Computed values

Within PBE+U, half-Heusler titanium cobalt antimonide is found to have a calculated band gap of 0.94 eV.
FeNiP (space group P4/nmm) was studied in r²SCAN, where its absorptive part of the interband relative permittivity at 0.5 eV equals 38, its absorptive part of the interband relative permittivity at 0.75 eV equals 29, its absorptive part of the interband relative permittivity at 1 eV equals 32, its absorptive part of the interband relative permittivity at 1.25 eV equals 27, its absorptive part of the interband relative permittivity at 1.5 eV equals 26 and its absorptive part of the interband relative permittivity at 2 eV equals 23.